Simulation summary

When a Ga antisite on the As site in alpha-GaAsO4 is calculated with HSE06 hybrid DFT, the transition level ε(2-/-) measured from the VBM is 3.17 eV and the transition level ε(2-/-) measured down from the CBM is 2.24 eV.
We ran HSE06 hybrid DFT on a Ti-for-La substitution in A-La2O3 and found that its transition level ε(0/+) measured from the VBM is 3.97 eV, its transition level ε(0/+) measured down from the CBM is 1.31 eV, its transition level ε(-/0) measured from the VBM is 4.74 eV, its transition level ε(-/0) measured down from the CBM is 0.54 eV, its transition level ε(2-/-) measured from the VBM is 4.84 eV and its transition level ε(2-/-) measured down from the CBM is 0.44 eV.
We ran HSE06 hybrid DFT on a vanadium-for-Zn substitution in ZnCdS2 [Pmc2_1, No. 26] and found that its transition level ε(0/+) measured from the VBM is 1.74 eV and its transition level ε(0/+) measured down from the CBM is 0.88 eV.
We ran r²SCAN with HSE06 band edges on a vacant F site in Y2BaSi2O7F2 [P-1, No. 2] (site 2i at 0.35 0.48 0.07) (remark: further charges may be stable) and found that its transition level ε(0/+) measured from the VBM is 5.34 eV, its transition level ε(0/+) measured down from the CBM is 1.59 eV, its transition level ε(-/0) measured from the VBM is 6.14 eV and its transition level ε(-/0) measured down from the CBM is 0.79 eV.
When a Sb-for-Te substitution in BaTe [P6_3/mmc, No. 194] is calculated with r²SCAN+rVV10 with HSE06 band edges, the transition level ε(0/+) measured from the VBM is 0.33 eV, the transition level ε(0/+) measured down from the CBM is 1.68 eV, the transition level ε(-/0) measured from the VBM is 0.85 eV and the transition level ε(-/0) measured down from the CBM is 1.16 eV.
We ran r²SCAN+rVV10 with HSE06 band edges on a vacant P site in In2SrP2 [P6_3/mmc, No. 194] and found that its transition level ε(0/+) measured from the VBM is 0.19 eV, its transition level ε(0/+) measured down from the CBM is 0.83 eV, its transition level ε(-/0) measured from the VBM is 0.42 eV, its transition level ε(-/0) measured down from the CBM is 0.60 eV, its transition level ε(2-/-) measured from the VBM is 0.87 eV and its transition level ε(2-/-) measured down from the CBM is 0.15 eV.
When a Ta self-interstitial in Ta2SnO6 [C2/c, No. 15] is calculated with HSE06 hybrid DFT, the transition level ε(4+/5+) measured from the VBM is 1.83 eV, the transition level ε(4+/5+) measured down from the CBM is 1.20 eV, the transition level ε(3+/4+) measured from the VBM is 1.91 eV, the transition level ε(3+/4+) measured down from the CBM is 1.12 eV, the transition level ε(+/3+) measured from the VBM is 2.41 eV and the transition level ε(+/3+) measured down from the CBM is 0.62 eV.
We ran r2SCAN meta-GGA on N in an interstitial position in a-In40O60 (at.%) (mean over sites) (remark: the same calculation in HSE06 failed its lab check; a learned potential made the glass) and found that its transition level ε(0/+) measured from the VBM is 1.62 eV, its transition level ε(-/0) measured from the VBM is 1.84 eV, its transition level ε(2-/-) measured from the VBM is 1.90 eV, its transition level ε(3-/2-) measured from the VBM is 1.66 eV, its transition level ε(-/+) measured from the VBM is 1.73 eV and its transition level ε(2-/0) measured from the VBM is 1.87 eV.
We ran HSE06 hybrid DFT on a Ge-for-Si substitution in β-Si3N4 [P6_3/m, No. 176] and found that its transition level ε(2-/0) measured from the VBM is 4.73 eV and its transition level ε(2-/0) measured down from the CBM is 1.04 eV.
We ran HSE06 hybrid DFT on a C self-interstitial in Al4CO4 [Cmc2_1, No. 36] and found that its transition level ε(+/2+) measured from the VBM is 1.92 eV, its transition level ε(+/2+) measured down from the CBM is 3.26 eV, its transition level ε(0/+) measured from the VBM is 2.94 eV, its transition level ε(0/+) measured down from the CBM is 2.25 eV, its transition level ε(-/0) measured from the VBM is 4.40 eV and its transition level ε(-/0) measured down from the CBM is 0.78 eV.
We ran HSE06 hybrid DFT on an I-for-Te substitution in 2H-MoTe2 [P6_3/mmc, No. 194] and found that its transition level ε(0/+) measured from the VBM is 0.78 eV and its transition level ε(0/+) measured down from the CBM is 0.43 eV.
We ran r²SCAN with HSE06 band edges on Ge on B's site in calcite-type ScBO3 [R-3c] (remark: further charges may be stable) and found that its transition level ε(-/+) measured from the VBM is 4.40 eV and its transition level ε(-/+) measured down from the CBM is 1.90 eV.
We ran HSE06 hybrid DFT on a vacant Y site in IrY3O6 [R-3, No. 148] (remark: further charges may be stable) and found that its transition level ε(2-/-) measured from the VBM is 1.14 eV, its transition level ε(2-/-) measured down from the CBM is 2.71 eV, its transition level ε(3-/2-) measured from the VBM is 1.53 eV and its transition level ε(3-/2-) measured down from the CBM is 2.32 eV.
We ran r²SCAN+rVV10 with HSE06 band edges on a vacant In site in InMg2AgSe4 [I-42m, No. 121] (remark: further charges may be stable) and found that its transition level ε(+/2+) measured from the VBM is 0.42 eV, its transition level ε(+/2+) measured down from the CBM is 1.80 eV, its transition level ε(0/+) measured from the VBM is 0.56 eV, its transition level ε(0/+) measured down from the CBM is 1.65 eV, its transition level ε(-/0) measured from the VBM is 1.20 eV and its transition level ε(-/0) measured down from the CBM is 1.01 eV.
We ran r²SCAN with HSE06 band edges on In vacancy in BaLa2In2O7 [P42/mnm] and found that its transition level ε(2-/0) measured from the VBM is 1.08 eV, its transition level ε(2-/0) measured down from the CBM is 3.00 eV, its transition level ε(3-/2-) measured from the VBM is 1.22 eV and its transition level ε(3-/2-) measured down from the CBM is 2.86 eV.
When a Sb self-interstitial in Ga8SbAs7 [F-43m, No. 216] is calculated with r²SCAN with HSE06 band edges, the transition level ε(0/+) measured from the VBM is 0.01 eV and the transition level ε(0/+) measured down from the CBM is 0.90 eV.
When a vacant As site in BiIr2Ti2As [Pm, No. 6] (site 1b at 0.62 0.5 0.39) is calculated with HSE06 hybrid DFT (remark: further charges may be stable), the transition level ε(0/+) measured from the VBM is 0.44 eV, the transition level ε(0/+) measured down from the CBM is 0.80 eV, the transition level ε(-/0) measured from the VBM is 0.56 eV, the transition level ε(-/0) measured down from the CBM is 0.68 eV, the transition level ε(2-/-) measured from the VBM is 0.90 eV and the transition level ε(2-/-) measured down from the CBM is 0.34 eV.
When F on C's site next to a vacancy of C in 4H-SiC [P63mc] is calculated with HSE06 hybrid DFT, the transition level ε(2+/3+) measured from the VBM is 0.96 eV, the transition level ε(2+/3+) measured down from the CBM is 2.18 eV, the transition level ε(+/2+) measured from the VBM is 1.24 eV, the transition level ε(+/2+) measured down from the CBM is 1.90 eV, the transition level ε(0/+) measured from the VBM is 2.13 eV and the transition level ε(0/+) measured down from the CBM is 1.01 eV.
We ran r²SCAN+rVV10 with HSE06 band edges on a vacant C site in C10Cl8 [P2_1/c, No. 14] (site 4e at 0.34 0.06 0.3) and found that its transition level ε(-/0) measured from the VBM is 1.27 eV and its transition level ε(-/0) measured down from the CBM is 1.64 eV.
We ran r²SCAN with HSE06 band edges on Ti in an interstitial position in m-ZrO2 and found that its transition level ε(3+/4+) measured from the VBM is 2.50 eV, its transition level ε(3+/4+) measured down from the CBM is 2.70 eV, its transition level ε(2+/3+) measured from the VBM is 3.10 eV, its transition level ε(2+/3+) measured down from the CBM is 2.11 eV, its transition level ε(+/2+) measured from the VBM is 3.93 eV and its transition level ε(+/2+) measured down from the CBM is 1.27 eV.
When a Ni-for-Al substitution in Al2Ca3P4 [C2/c, No. 15] is calculated with r²SCAN with HSE06 band edges, the transition level ε(0/+) measured from the VBM is 0.26 eV, the transition level ε(0/+) measured down from the CBM is 1.67 eV, the transition level ε(-/0) measured from the VBM is 0.51 eV, the transition level ε(-/0) measured down from the CBM is 1.42 eV, the transition level ε(2-/-) measured from the VBM is 1.22 eV and the transition level ε(2-/-) measured down from the CBM is 0.71 eV.
When a vacant N site in BeLiN [P2_1/c, No. 14] is calculated with HSE06 hybrid DFT, the transition level ε(2+/3+) measured from the VBM is 0.14 eV, the transition level ε(2+/3+) measured down from the CBM is 3.75 eV, the transition level ε(+/2+) measured from the VBM is 0.76 eV, the transition level ε(+/2+) measured down from the CBM is 3.14 eV, the transition level ε(0/+) measured from the VBM is 3.15 eV and the transition level ε(0/+) measured down from the CBM is 0.75 eV.
We ran HSE06 hybrid DFT on a Ga antisite on the Zn site paired with a Zn antisite on the Ga site in ZnGaInO4 [P2/m, No. 10] (an ordered alloy) and found that its transition level ε(0/+) measured from the VBM is 0.19 eV and its transition level ε(0/+) measured down from the CBM is 2.79 eV.
We ran HSE06 hybrid DFT on H in an interstitial position in Zn3CdS4 [P-43m, No. 215] and found that its transition level ε(-/+) measured from the VBM is 2.25 eV and its transition level ε(-/+) measured down from the CBM is 0.69 eV.
We ran HSE06 hybrid DFT on a H self-interstitial in RbOH·H2O [Cmc2_1, No. 36] and found that its transition level ε(-/+) measured from the VBM is 4.29 eV and its transition level ε(-/+) measured down from the CBM is 1.85 eV.
When a Zr-for-Sc substitution in zircon-type VScO4 is calculated with HSE06 hybrid DFT (remark: further charges may be stable), the transition level ε(0/+) measured from the VBM is 3.52 eV and the transition level ε(0/+) measured down from the CBM is 0.73 eV.
We ran HSE06 hybrid DFT on a Cu antisite on the Si site in CuLa3SiSe7 [P6_3, No. 173] (remark: further charges may be stable) and found that its transition level ε(-/0) measured from the VBM is 0.32 eV, its transition level ε(-/0) measured down from the CBM is 1.96 eV, its transition level ε(2-/-) measured from the VBM is 0.79 eV, its transition level ε(2-/-) measured down from the CBM is 1.49 eV, its transition level ε(3-/2-) measured from the VBM is 1.34 eV and its transition level ε(3-/2-) measured down from the CBM is 0.93 eV.
When a Sn-for-Si substitution in a-Hf16.67Si16.67O66.67 (at.%) (mean over sites) is calculated with r2SCAN meta-GGA (remark: the same calculation in HSE06 failed its lab check; a learned potential made the glass), the transition level ε(0/+) measured from the VBM is -0.10 eV, the transition level ε(-/0) measured from the VBM is 3.20 eV, the transition level ε(2-/-) measured from the VBM is 2.54 eV and the transition level ε(2-/0) measured from the VBM is 2.87 eV.
We ran DD-RSH-CAM on a vacant O site in Zn3MgO4 [Pmn2_1, No. 31] (site 2a at 0 0.17 0.62) (remark: further charges may be stable) and found that its transition level ε(0/2+) measured from the VBM is 3.30 eV and its transition level ε(0/2+) measured down from the CBM is 1.59 eV.
We ran PBE0 on a La-for-Ca substitution in cubic CaF2 (remark: the host may rearrange around La_Ca(-1)) and found that its transition level ε(-/0) measured from the VBM is 9.18 eV.
When a Se-for-P substitution in Ag2P3 [C2/m, No. 12] (site 8j at 0.17 0.38 0.68) is calculated with HSE06 hybrid DFT, the transition level ε(0/+) measured from the VBM is 0.84 eV, the transition level ε(0/+) measured down from the CBM is 0.18 eV, the transition level ε(-/0) measured from the VBM is 0.94 eV and the transition level ε(-/0) measured down from the CBM is 0.08 eV.
We ran HSE06 hybrid DFT on a vacant Sr site in MgCaSrSbAs [Cmc2_1, No. 36] (remark: further charges may be stable) and found that its transition level ε(-/2+) measured from the VBM is 0.15 eV, its transition level ε(-/2+) measured down from the CBM is 1.41 eV, its transition level ε(2-/-) measured from the VBM is 0.21 eV and its transition level ε(2-/-) measured down from the CBM is 1.35 eV.